First-principles data

Q: What does vdW-DF3-opt2 give for Al2LaPt5 in I4/mmm, tetragonal?
A: The cell volume V (Z = 2) is 265.5 Å³.

Task: estimate the TM result for AsNiS in Pmn21, orthorhombic.
Answer: cell volume V 91.98 Å³ and number of formula units Z 2

Task: estimate the PBEsol result for Ba2F12HfZr in C222, orthorhombic.
Answer: cell volume V (32 atoms) 469.0 Å³ and volume per atom 14.66 Å³

Task: estimate the PBEsol result for CuRu in I41/amd, tetragonal.
Answer: cell volume V 99.30 Å³ and number of atoms in the cell 8

Task: estimate the HSE06 result for NbO4Ta in P21, monoclinic.
Answer: cell volume V 139.7 Å³ and number of formula units Z 2

Task: estimate the SevenNet-l3i5 (machine-learned potential) result for CaO4 in C2/c (remark: doubtful: it relaxed to a cell whose proportions differ from the given one's by over 8%).
Answer: cell volume V (20 atoms) 228.8 Å³ and volume per atom 11.44 Å³

Q: What does HSE06 give for LiNaSe in P4/nmm, tetragonal?
A: The cell volume V (Z = 2) is 119.9 Å³.

Q: What does r2SCAN give for Sr2SbBr in I41/amd?
A: The cell volume V is 585.2 Å³ and the number of atoms in the cell is 16.

Task: estimate the r2SCAN result for GaIr3V2 in P4/mmm, tetragonal.
Answer: cell volume V (Z = 1) 82.74 Å³ and volume per atom 13.79 Å³

Q: What does LDA give for AsBiLi6 in Amm2, orthorhombic?
A: The cell volume V (16 atoms) is 279.3 Å³.

Q: What does r2SCAN+rVV10 give for Cd in Fm-3m, cubic?
A: The cell volume V is 84.60 Å³ and the number of atoms in the cell is 4.

Q: What does r2SCAN give for Mg3Y2Lu2Co2 in Pm?
A: The cell volume V is 207.5 Å³ and the number of atoms in the cell is 9.

Task: estimate the HSEsol result for AlGa3NP3 in Pmm2, orthorhombic.
Answer: cell volume V (8 atoms) 137.4 Å³ and volume per atom 17.17 Å³

Q: What does LDA give for CdGeIn2O6 in P-6m2, hexagonal?
A: The cell volume V is 126.8 Å³ and the number of atoms in the cell is 10.

Q: What does PBEsol give for SSeZn2 in P3m1, trigonal?
A: The cell volume V (4 atoms) is 83.19 Å³.

Q: What does r2SCAN give for CdIO4Tc in C2/m, monoclinic?
A: The cell volume V (Z = 4) is 641.5 Å³.